DFT results

PBE0 gives thio-LISICON Li4GeS4 a volume of the conventional unit cell of 669.2 Å³, a number of formula units Z of 4 and a volume per atom of 18.59 Å³. r2SCAN gives La5PAs4 (Immm) a conventional cell volume of 587.5 Å³ and a number of formula units Z of 2. r2SCAN gives SrPd2Ge (R-3m) a volume of the conventional unit cell (hexagonal axes, 36 atoms) of 702.7 Å³ and a volume per atom of 19.52 Å³. PBEsol predicts that beta-FeB (Pnma) has a volume of the unit cell of 61.68 Å³ and a number of atoms in the cell of 8. MACE-MPA-0 (machine-learned potential) gives Cs4NaLiCo2F12 (R3m) a volume of the conventional unit cell (hexagonal axes) of 1079 Å³, a number of formula units Z of 3 and a volume per atom of 17.98 Å³. MACE-MPA-0 (machine-learned potential) gives Zr2Te (Cmcm) a volume of the unit cell of 263.9 Å³ and a number of atoms in the cell of 12. LDA gives hexagonal zinc telluride (P6_3mc) a conventional cell volume (4 atoms) of 111.4 Å³. PBE predicts that Sc4Sb2O (I4/mmm) has a cell volume V of 283.1 Å³, a number of atoms in the cell of 14 and a volume per atom of 20.22 Å³. HSE06 predicts that FeGeSbO6 (P-31c) has a volume of the unit cell of 187.7 Å³ and a number of atoms in the cell of 18. PBEsol gives TiZrSi2O8 (I-4m2) a conventional cell volume (24 atoms) of 248.1 Å³. PET-OMAD-S+D3(BJ) (machine-learned potential) predicts that wurtzite AlP (P63mc) has a unit cell volume (4 atoms) of 79.86 Å³ and a volume per atom of 19.97 Å³. PBEsol predicts that KZn13 (Fm-3c) has a unit cell volume (Z = 8) of 1776 Å³ and a volume per atom of 15.86 Å³.